[r2SCAN meta-GGA] Cs3Li2GaMo4O16 (I-42d, #122): mean Cs Bader volume = 34.2 Å^3, mean Li Bader volume = 3.0 Å^3, mean Ga Bader volume = 8.7 Å^3, mean Mo Bader volume = 11.3 Å^3, mean O Bader volume = 18.2 Å^3
[r2SCAN+rVV10] C16H18N2Zn (P-1, #2): mean N Bader volume = 13.6 Å^3, mean H Bader volume = 6.8 Å^3, mean Zn Bader volume = 13.9 Å^3, mean C Bader volume = 11.1 Å^3
[r2SCAN+rVV10] BaAg2BiSb (P4/nmm, #129): mean Ba Bader volume = 28.3 Å^3, mean Ag Bader volume = 23.2 Å^3, mean Bi Bader volume = 32.4 Å^3, mean Sb Bader volume = 31.6 Å^3
[r2SCAN+rVV10] C14H15NO2S (P-1): mean C Bader volume = 10.8 Å^3, mean H Bader volume = 6.3 Å^3, mean O Bader volume = 17.8 Å^3, mean N Bader volume = 13.4 Å^3, mean S Bader volume = 5.6 Å^3
[r2SCAN+rVV10] KNaPt(CN)4·3H2O (Cc): mean H Bader volume = 2.1 Å^3
[r2SCAN meta-GGA] HoNi2B2C (I4/mmm, #139): mean Ho Bader volume = 13.8 Å^3, mean Ni Bader volume = 11.7 Å^3, mean B Bader volume = 6.5 Å^3, mean C Bader volume = 13.6 Å^3
[r2SCAN meta-GGA] Sr3AuGe3 (C2/m): mean Sr Bader volume = 20.6 Å^3, mean Au Bader volume = 30.9 Å^3, mean Ge Bader volume = 32.5 Å^3
[r2SCAN meta-GGA] Rb2PtC2 (P-3m1): mean Rb Bader volume = 29.8 Å^3, mean Pt Bader volume = 36.6 Å^3, mean C Bader volume = 16.7 Å^3
[r2SCAN+U] Cr3Sb(PO4)4 (Pm, #6): mean Cr Bader volume = 8.2 Å^3, mean Sb Bader volume = 14.9 Å^3, mean P Bader volume = 2.8 Å^3, mean O Bader volume = 14.1 Å^3
[r2SCAN+rVV10] α-GeTe (R3m): mean Ge Bader volume = 21.0 Å^3, mean Te Bader volume = 33.3 Å^3
[r2SCAN+rVV10] Cs3Sc2ThTe6 (C2/m, #12): mean Cs Bader volume = 38.9 Å^3, mean Sc Bader volume = 12.6 Å^3, mean Th Bader volume = 24.5 Å^3, mean Te Bader volume = 46.3 Å^3
[r2SCAN meta-GGA] La2Pt4GeAs3 (P-4m2, #115): mean La Bader volume = 21.1 Å^3, mean Pt Bader volume = 21.6 Å^3, mean Ge Bader volume = 15.7 Å^3, mean As Bader volume = 17.5 Å^3